Computed values

r²SCAN run on IrPtSi2 (Pmn21) finished: volume of the unit cell = 116.8 Å³, number of atoms in the cell = 8
r²SCAN run on tetragonal SiSn (P4122) finished: volume of the unit cell = 215.6 Å³, number of formula units Z = 4
r2SCAN+D3(BJ)-ATM run on tetragonal Mg4GaSn5 (P4/mmm) finished: volume of the unit cell (Z = 1) = 230.0 Å³
HSE06 run on orthorhombic AgSn5 (Cmmm) (remark: doubtful: it relaxed to a cell whose proportions differ from the given one's by over 8%) finished: volume of the unit cell (12 atoms) = 307.5 Å³, volume per atom = 25.63 Å³
r2SCAN+SOC run on rhombohedral Pb4CdS2Se3 (R-3m) finished: volume of the unit cell (hexagonal axes) = 805.1 Å³, number of atoms in the cell = 30
PBE run on tetragonal MgCu2S2 (P-4m2) finished: volume of the unit cell (5 atoms) = 88.54 Å³
PET-OMat-S+D3(BJ) (machine-learned potential) run on SbSeCl (P3m1) finished: volume of the unit cell = 83.67 Å³, number of atoms in the cell = 3, volume per atom = 27.89 Å³
PBEsol run on rhombohedral CdSnAs2 (R-3m) finished: volume of the unit cell (hexagonal axes, Z = 3) = 268.0 Å³
r²SCAN run on tetragonal La2Zr2O5S2 (I4/mmm) finished: volume of the unit cell = 396.0 Å³, number of formula units Z = 2
r²SCAN run on cubic Cs2TlAsCl6 (Fm-3m) finished: volume of the unit cell = 1329 Å³, number of atoms in the cell = 40, volume per atom = 33.23 Å³
HSE06 run on orthorhombic Zr2NbVN4 (Pmm2) finished: volume of the unit cell = 85.98 Å³, number of atoms in the cell = 8, volume per atom = 10.75 Å³
r²SCAN run on Cd4SeS3 (P-43m) finished: volume of the unit cell = 210.3 Å³, number of atoms in the cell = 8